Simulation summary

Task: estimate the r2SCANh result for Zn16InAl15O16N16 (space group Cm) (no spin).
Answer: calculated band gap 3.11 eV

Task: estimate the r2SCAN+rVV10 with HSE06 band edges result for P on S's site in SnS2 (space group R-3m) (site 6c at 0 0 0.25) (remark: further charges may be stable).
Answer: ZPL for capture of a valence-band hole (initial charge state -1) 1.20 eV, Franck-Condon shift dFC for capture of a hole by a center of charge -1 0.38 eV, mean phonon energy ħω for hole capture at q = -1 23 meV, lower bound on the electron–phonon coupling strength (Huang–Rhys S) for hole capture at defect charge -1 16.4, classical barrier ΔEb for non-radiative hole capture in the -1 charge state 0.45 eV and luminescence peak if a centre of charge -1 captures a hole radiatively 0.82 eV

Q: What does r2SCAN with HSE06 band edges give for Zn-site vanadium in ordered ZnSe0.8S0.2 (space group R3m) (on the 3a site, fractional coordinates 0, 0, 0.2)?
A: The emission FWHM at 300 K for hole capture in charge state 0 is 0.36 eV.

Q: What does PBEsol give for Pt3HgIn2 (space group P4/mmm)?
A: The volume is 17.4 A^3/atom.

Q: What does r2SCAN with HSE06 band edges give for Ti-site Al (AlTi) in tetragonal BaTiO3 (remark: By its imaginary polar vibration the perfect crystal would distort at 0 K, and these numbers are for the undistorted form)?
A: The no. of unpaired electrons for defect charge +1 is 0.00, the no. of unpaired electrons for defect charge 0 is 1 and the no. of unpaired electrons for defect charge -1 is 0.00.

Q: What does r2SCAN give for In7AlP8 (space group F-43m)?
A: The Kurtz–Perry effective second-harmonic generation coefficient dKP is 46.4 pm/V, the maximum SHG coefficient d for parallel pump and harmonic polarizations is 63.3 pm/V, the optical refractive index is 3.034 and the Miller's rule coefficient Δ is 0.084 pm/V.

Q: What does r2SCAN+rVV10 shifted to the HSE06 gap give for C6H10ClN3 (space group C2/c)?
A: The static index of refraction (electronic only) is 1.71, the ε∞ is 2.94, the n(589 nm) is 1.75, the double refraction at long wavelengths is 0.170, the 589 nm birefringence is 0.184 and the constringence is 25.

Q: What does r2SCAN+rVV10 give for Rb3Fe2S4 (space group Pnma) (at 300 K)?
A: The κL along a is 0.79 W m⁻¹ K⁻¹, the κL,b is 1.0 W m⁻¹ K⁻¹ and the lattice thermal conductivity along the c axis is 0.78 W m⁻¹ K⁻¹.